CaAg3Au2 (space group C2/m); DFT-r2SCAN; unscreened free-electron (Drude) plasma energy: 5.14 eV; unscreened plasma energy (minimum over polarisation directions): 3.88 eV; lowest plasmon frequency: 7.41 eV; −ε′/ε″ (633 nm): 1.5; percentage of solar radiation absorbed by an opaque slab: 25 %; T_lum (film thickness 10 nm): 40 %
Ca4HgCdPb2 (space group R-3m, #166); DFT-r2SCAN; unscreened free-electron (Drude) plasma energy: 1.53 eV; lowest plasmon frequency: 9.39 eV; −ε′/ε″ (633 nm): 1.0; percentage of solar radiation absorbed by an opaque slab: 32 %; T_lum (film thickness 10 nm): 38 %; width of the energy range where the principal components of Re ε differ in sign: 0.00 eV
Zr3Ni2AuZn3 (space group P-62m); DFT-r2SCAN; unscreened free-electron (Drude) plasma energy: 3.49 eV; unscreened plasma energy (minimum over polarisation directions): 2.47 eV; lowest plasmon frequency: 14.03 eV; percentage of solar radiation absorbed by an opaque slab: 42 %; T_lum (film thickness 10 nm): 16 %; width of the energy range where the principal components of Re ε differ in sign: 0.00 eV
ZrRuRhIn (space group F-43m, #216); DFT-r2SCAN; unscreened free-electron (Drude) plasma energy: 1.89 eV; lowest plasmon frequency: 13.94 eV; percentage of solar radiation absorbed by an opaque slab: 47 %; T_lum (film thickness 10 nm): 27 %; average interband ε₂ between 800 and 2500 nm: 33